At the GGA-PBEsol level, Ti2OF5 (Imm2) (remark: doubtful: two programs disagree under PBEsol) shows a k (193 nm) of 0.598.